Computed values

Calculations on BaSr5ZrO8 (Immm) with r²SCAN (remark: doubtful) yield a m_h* (harmonic average over directions) of 1.087 m_0.
With r²SCAN, we obtain for Li2SrSe2 (#164) a m_h* (harmonic average over directions) of 0.563 m_0.